| formula | symmetry | functional | remark | result |
|---|---|---|---|---|
| La7Pd3 | P63mc, #186 | r²SCAN | - | C_V at 50 K 169 J/(mol K); C_V at 100 K 224 J/(mol K); C_V at 200 K 243 J/(mol K); C_V at 298 K 246 J/(mol K); C_V at 600 K 249 J/(mol K); C_V at 1000 K 249 J/(mol K) |
| Sr2CaPt4Sb3 | P-4m2, #115 | r²SCAN | - | E_above_hull 88 meV/atom; energy of cohesion 4.54 eV atom⁻¹; Fermi-level density of states 0.45 per eV per atom; γ_band 10.5 mJ/(mol K²); ρ 9.50 g/cm^3; formation energy E_f calculated with spin–orbit coupling (SOC) -0.897 eV atom⁻¹ |
| Hf3Ni2Si3 | Cmcm, #63 | r²SCAN | - | isobaric heat capacity at 300 K 183.2 J/(mol K); specific heat (300 K) 0.249 J/g·K; electronic contribution to the heat capacity 2.4 J/(mol K) |
| Ag6Pd2Sn3Sb | Pmm2, #25 | PBEsol+DMFT | - | γ_el 12.05 mJ/(mol K²) |
| In4PAsBi2 | P-42m | r²SCAN | - | lowest optical-branch frequency at the BZ center (negative for an imaginary mode) 32.91 1/cm; average linear CTE at 300 K 4.747 10⁻⁶/K; average Grüneisen parameter at 300 K 0.542; heat capacity at 300 K under constant pressure 191.84 J/(mol K); standard entropy at 298.15 K 346.16 J/(mol K) |
| amorphous germanium-antimony-tellurium (30 at.% Ge, 36 at.% Sb and 34 at.% Te) | - | r2SCAN+rVV10 | a learned potential made the glass | S_vib(300 K) 5.48 k_B per atom; vibrational zero-point energy 21.0 meV/atom |
| Ba2Ag4Sn5 | Immm, #71 | r²SCAN | - | E_above_hull 117 meV/atom; energy of cohesion 3.18 eV atom⁻¹; Fermi-level density of states 0.42 per eV per atom; γ_band 10.8 mJ/(mol K²); ρ 7.25 g/cm^3; formation energy E_f calculated with spin–orbit coupling (SOC) -0.280 eV atom⁻¹ |
| Ta2Nb2In | C2/m, #12 | r²SCAN | - | E_above_hull 48 meV/atom; energy of cohesion 6.25 eV atom⁻¹; Fermi-level density of states 0.89 per eV per atom; γ_band 10.45 mJ/(mol K²); ρ 11.73 g/cm^3; formation energy E_f calculated with spin–orbit coupling (SOC) -0.016 eV atom⁻¹ |